Simulation summary

HfO5Pd2 (#166) by DFT (r2SCAN) -> magnetic moment per formula unit 0.00 μB
ScTiCo2 (P4/mmm) by PBEsol+SOC -> magnetic moment per formula unit 1.08 μB
brannerite-type MnO6V2 (#12) by r²SCAN+U+rVV10 (remark: the magnetic order is undecided) -> total magnetic moment 5.00 μB per formula unit
Cu2HgS4Sn (#121) by DFT-PBE -> net magnetic moment 0.00 μB per formula unit
YBiIrSe5 (Pm) by r²SCAN+rVV10 (remark: the magnetic order is undecided) -> total magnetic moment 0.05 μB per formula unit
In2Se3 (Cc) by r²SCAN+rVV10 -> magnetic moment per formula unit 0.00 μB
RbVWBr6 (P3m1) by DFT (r2SCAN) -> magnetic moment 0.00 μB per formula unit
MgAl2Cl8 (C2/c) by r²SCAN+rVV10 -> total magnetic moment 0.00 μB per formula unit
Rb4Cu3HgF12 (Im-3m) by DFT (r2SCAN) -> total spin moment 3.0 μB per formula unit
LiO21STa5Zn5 (#9) by r²SCANh -> net moment per formula unit 0.00 μB
AsCdPt5 (#123) by DFT (r2SCAN) -> magnetic moment per formula unit 0.00 μB
Mn2RuBe3 (P-3m1) by DFT (r2SCAN) -> magnetic moment 0.00 μB/formula unit
FeMgO6Ti2 (#1) by DFT (r2SCAN) -> magnetic moment per formula unit 0.00 μB
Os2P2Rb (#139) by DFT (r2SCAN) -> net moment 0.00 μB/formula unit
Co6CuSn4 (R-3m) by DFT-PBE -> net moment per formula unit 0.00 μB
Ca2MnO5V (#46) by DFT (r2SCAN) (remark: another spin order may be lower) -> net moment m per formula unit 6.00 μ_B